Simulation summary

formula; space group; system; theory; remark; result
CoPdAs4; P2/m; -; r2SCAN meta-GGA; metallic, and in good metals electrons carry most of the heat; "κe (Wiedemann–Franz, 300 K) 19 W/mK; B/G ratio 1.77; longitudinal speed of sound 5.49 km/s; transverse wave speed cT 3.12 km/s; vm 3.47 km/s; Debye temperature θD 401 K; minimum lattice thermal conductivity 0.99 W/mK"
hexagonal PtSn(10-11) grown on orthorhombic GeSe(100); -; -; r2SCAN+rVV10; this method failed a lab check: work of separation; interfacial work of separation 1.25 J/m^2
Ru2VO6; P21/c, #14; -; r2SCAN+U; -; "calculated density 6.31 g/cm^3; energy above the lowest-energy combination of other phases 7 meV/atom; density of states at the Fermi level 0.22 per eV per atom"
Na3Cd2SbO6; C2/m, #12; at 300 kelvin; r2SCAN meta-GGA; -; "third-order force as a percentage of the second-order force for classical thermal displacements 18; percentage share of four-phonon interactions in the scattering of heat-conducting phonons 14; percentage of κ_lat carried by phonon coherences 7"
C12H32Cl2MgN4O6; P-1, #2; -; r2SCAN+rVV10; -; "electron DOS mass mde 2.6 m₀; CB effective density of states at 300 K 1e+20 cm⁻³; gap to the next-higher conduction band 0.16 eV; hole mass 13 m₀; hole density-of-states effective mass 11 m₀; Nv at 300 K 8.7e+20 cm⁻³"
MgMnCr4Se8; F-43m, #216; -; r2SCAN meta-GGA; -; "phonon cutoff frequency 307 cm-1; highest Γ-point LO phonon wavenumber 304 cm-1; average phonon frequency 182 cm-1; Debye characteristic temperature from the first moment of the phonon spectrum 350 K; widest phononic band gap 11 cm-1; ZPE 33.9 meV/atom"
ordered Ba0.5Sr0.5NbO3; Fm-3m, #225; at 7.5 gigapascals; SOGGA; -; density of electronic states g(E) within roughly 0.2 eV on either side of the Fermi level 0.220 states/eV per atom
HgTlAlSeTe3; P1; -; HSEsol; without LO-TO splitting; highest phonon wavenumber at q = 0 (without LO–TO splitting) 351 cm-1
cubic Ar(100) grown on hexagonal Si3N4(10-10), lattice match 2; -; -; r2SCAN+rVV10; -; "interfacial work of separation 0.170 J/m^2; shortest interatomic distance across the interface 3.36 angstrom; interfacial dipole energy -0.169 eV"
Ca2Rh3Ir2B4; Fmmm, #69; Mössbauer signal from 193Ir nuclei; r2SCAN meta-GGA; -; iridium isomer shift referenced to metallic iridium 1.01 mm/s
orthorhombic TiGe2(111)/hexagonal ZnS(10-10) stack; -; -; r2SCAN+rVV10 with HSE06 band edges; this method failed a lab check: a barrier's change between two metals on one substrate; "φBn 1.91 eV; φBp 1.53 eV"
ordered Zr0.5Ti0.5VN2; Pmmm, #47; -; HSE06 hybrid DFT; doubtful: it includes the strain energy of another functional's geometry; E_f -1.35 eV atom⁻¹
HfPtPd2Te8; P3m1; neutral Te vacancy (site 7 of 8), 36-atom cell; r2SCAN meta-GGA; -; density of electronic states g(E) within roughly 0.4 eV on either side of the Fermi level 0.428 states/eV per atom
Hf3ZrSn2; P-4m2; -1.5% biaxial strain in the (001) plane; PET-OMat-S (machine-learned potential); -; softest optical mode frequency at q = 0 (negative if unstable) 63.62 cm-1
Ba3Ag2Zn2; Immm, #71; -; r2SCAN meta-GGA; -; "modulus of rigidity (G) 6.2 GPa; Young's modulus of elasticity 17.0 GPa; Poisson's ratio 0.37; calculated density 5.43 g/cm^3; K 20.4 GPa; A^U 1.1"
CaY2VO6; P1, #1; -; r2SCAN+U; -; "Nv at 300 K 7.8e+20 cm⁻³; VB1–VB2 splitting in the spin channel of the VBM 1.43 eV; energy distance to the opposite-spin VBM 1.48 eV"
Ca3Ga2; C2/c; -; r2SCAN meta-GGA; -; E_f -0.45 eV atom⁻¹
ScPt2Al2; P21/m; -; r2SCAN meta-GGA; -; "R(450 nm) 45 %; R(550 nm) 51 %; R(633 nm) 53 %; R(650 nm) 54 %"
NiRhPd4; C2/m, #12; -; r2SCAN meta-GGA; -; "normalized volume derivative of the magnetic moment, (V/M)(dM/dV) 1.42; K 187 GPa"
LuFe6Ge6; P6/mmm; -; r2SCAN meta-GGA; -; "single-crystal elastic constant C11 248 GPa; single-crystal elastic constant C12 70.0 GPa; single-crystal elastic constant C13 55.7 GPa; single-crystal elastic constant C33 328 GPa; single-crystal elastic constant C44 66.1 GPa"
NaCa2Cl5; Cmcm, #63; -; r2SCAN+rVV10; -; V/N 29.6 Å³/atom
CaMn2Bi2; P-3m1, #164; neutral manganese vacancy defect, 30-atom host supercell; r2SCAN meta-GGA; -; "total spin moment per cell 4.992 Bohr magnetons; maximum atom-resolved spin moment 4.463 Bohr magnetons"
Pt6AlGe; I-42m; -; r2SCAN meta-GGA; -; "EFG tensor eigenvalue Vzz for Al -1.72 ×10²¹ V/m²; η of the EFG at Al 0.00; Al NQCC (absolute value) 6.08 MHz; highest Al NQR frequency 1.82 MHz; EFG tensor eigenvalue Vzz for Ge -6.78 ×10²¹ V/m²; η of the EFG at Ge 0.00"
V3GeC; Cmcm; -; r2SCAN meta-GGA; -; "minimum V–C interatomic distance 2.00 angstrom; minimum V–Ge interatomic distance 2.53 angstrom"
CeSiO4 (cerium(IV) orthosilicate); I41/amd, #141; -; r2SCAN+rVV10; -; "calculated density 5.10 g/cm^3; energy above the lowest-energy combination of other phases 22 meV/atom; cohesive energy 6.82 eV atom⁻¹"
TlIrBr6; C2/m, #12; -; r2SCAN+rVV10; -; me* 1.90 m₀
Ba6Si2HBr3; C2/m; -; r2SCAN+rVV10 shifted to the HSE06 gap; -; "calculated onset energy in excess of the band gap Eg 0.17 eV; E_onset (direct absorption, α = 10/μm) 1.30 eV; direct-transition absorption coefficient α(589 nm) 27 per μm; ideal PCE at 0.5 μm absorber thickness (direct transitions only) 11.1 %"
IrBiSe; P213, #198; -; r2SCAN meta-GGA; -; V/N 21.3 Å³/atom
Mg3Ga2S6; R3, #146; -; r2SCAN meta-GGA; -; total magnetic moment per atom 0.00 μ_B/atom
Sr2CaRh; Cmcm; -; r2SCAN+rVV10; -; "single-crystal elastic constant C44 8.9 GPa; single-crystal elastic constant C55 14.9 GPa; single-crystal elastic constant C66 14.2 GPa"
Ca2MgSb2; Cmc21, #36; at 300 kelvin; r2SCAN+rVV10; -; "ω at 50% κph accumulation 35 cm-1; ω at 90% κph accumulation 94 cm-1"
24R-carborundum; -; -; r2SCAN shifted to the HSE06 gap; -; "E_onset (direct absorption, α = 1/μm) 4.44 eV; calculated onset energy in excess of the band gap Eg 1.84 eV; E_onset (direct absorption, α = 10/μm) 5.71 eV; direct-transition absorption coefficient α(589 nm) 0.00 per μm; ideal PCE at 0.5 μm absorber thickness (direct transitions only) 0.0 %"